NiCu (space group Pm-3m) by WC -> M_tot per f.u. 0.00 μB
Mn2AlB2 MAB phase by GGA-PBEsol -> magnetic moment 0.00 μB/formula unit